formula, symmetry, system, functional, result
Rb3N2F9, "P321, no. 150", -, r²SCAN+rVV10, shear modulus 2.8 GPa; elastic modulus (E) 7.6 GPa; Poisson coefficient 0.34; mass density 2.64 g/cm3; bulk modulus 8.0 GPa; universal anisotropic index 2.4
BaMgAgSn2, "I-4m2, no. 119", -, r²SCAN, ρ × λ (worst axis) 33.3 ×10⁻¹⁶ Ω m²
Ba2P, "I41/amd, no. 141", -, LDA, D(E) averaged from about 0.2 eV below to about 0.2 eV above EF 0.699 states/eV per atom
Al7P2As3Sb2, R3m, -, HSE06, calculated electronic band gap 1.01 eV
Pd3AgAu4, "I4/mmm, no. 139", -, r²SCAN, R(450 nm) 50 %; R(550 nm) 57 %; R(633 nm) 62 %; R(650 nm) 63 %
ScNbIr2Bi2, Pmn21, at 600 K, r²SCAN, median free path ℓ of the phonons that carry heat 34 nm; median vg (heat carriers) 2.1 km/s; median lifetime of heat-carrying phonons 16 ps
tetragonal CuAl2(110) on top of t-ZrO2(001), -, -, r²SCAN+rVV10, shortest interatomic distance across the interface 1.79 Å; interfacial dipole energy 0.716 eV
ordered CaZr0.5Ti0.5O3, "P4/mmm, no. 123", -, r²SCAN, E_form -3.41 eV/atom
Ag2NbF8, C2/m, -, r²SCAN+rVV10, calculated full band gap of the gapped spin channel 2.87 eV
FeRh6Pt, "P-6m2, no. 187", -, r²SCAN, mean Bader basin volume V_Bader of Fe 10.1 Å^3; mean Bader basin volume V_Bader of Rh 14.2 Å^3; mean Bader basin volume V_Bader of Pt 15.5 Å^3
SrPt4Ge2, "P42/mnm, no. 136", -, r²SCAN, R(450 nm) 50 %; R(550 nm) 59 %; R(633 nm) 58 %; R(650 nm) 58 %
Gd2Mn3Cu9P7, "P-6, no. 174", -, r²SCAN, real part of the dielectric constant at a wavelength of 633 nm 9.6; imaginary part of the relative permittivity at 633 nm 21
La8CoNiRh2, "Cmmm, no. 65", -, r²SCAN, main component Vzz of the EFG tensor at Co -8.00 ×10²¹ V/m²; ηQ(Co) 0.23; magnitude of e²qQ/h at the Co site 81.3 MHz; frequency of the uppermost Co NQR line 17.3 MHz; main component Vzz of the EFG tensor at Ni -6.48 ×10²¹ V/m²; ηQ(Ni) 0.60
LiNpSnCl6, P-31c, -, r²SCAN+rVV10, magnitude of the spin contribution to the neptunium magnetic moment in the presence of SOC 3.55 Bohr magnetons; total ms (with SOC) 3.88 μB per formula unit
YMg3P3, P63/mmc, -, r²SCAN shifted to the HSE06 gap, calculated E_onset − Eg 1.01 eV; direct-transition absorption onset at α = 10 × 10⁴ cm⁻¹ 2.61 eV; direct-transition absorption coefficient α(589 nm) 0.00 per μm; ideal solar conversion efficiency of a 0.5 micron thick PV cell without phonon-assisted absorption 7.7 %
thulium(III) sulfide, "R-3c, no. 167", -, r²SCAN, vibrational Helmholtz free energy at 50 K 33 meV atom⁻¹; vibrational Helmholtz free energy at 100 K 29 meV atom⁻¹; vibrational Helmholtz free energy at 200 K 10 meV atom⁻¹; vibrational Helmholtz free energy at 298 K -19 meV atom⁻¹; vibrational Helmholtz free energy at 600 K -151 meV atom⁻¹; vibrational Helmholtz free energy at 1000 K -385 meV atom⁻¹
KSbTe2, "R3m, no. 160", -, HSE06, conduction-band effective mass 0.16 m₀
rubidium hexaboride, "Pm-3m, no. 221", -, r²SCAN, free-carrier plasma energy without interband screening 4.31 eV; lowest plasmon frequency 1.99 eV; interband transition threshold 0.39 eV; spectral width of the transmission window above the plasmon 0.77 eV; −ε′/ε″ (633 nm) 0.76; solar absorptance of an opaque sample 46 %
CaFe3Si2, P63/mmc, -, r²SCAN, spectral width of the hyperbolic regime 0.00 eV; average imaginary part of the interband relative permittivity (800–2500 nm) 21
Ti4Ni3Pd, "R-3m, no. 166", -, r²SCAN, Ti 3d PDOS at EF (states/eV/Ti atom) 1.30; Ni 3d PDOS at EF (states/eV/Ni atom) 0.65; Pd 4d PDOS at EF (states/eV/Pd atom) 0.30
(10-11) La3MgBi5 surface, "P63/mcm, no. 193", Bi termination above La, r²SCAN+rVV10, work function 3.81 eV
NiCu2GeP4, "P1, no. 1", -, r²SCAN+rVV10, E_form -0.19 eV/atom
tetragonal nickel rhodite, -, -, r²SCAN, calculated minimum direct energy gap 0.78 eV
Pd15AuIn4, "P4/mmm, no. 123", "neutral antisite In on the Pd sublattice (site 1 of 6), 40-atom cell, from the pure elements", PET-OMat-S (machine-learned potential), E_f -1.50 eV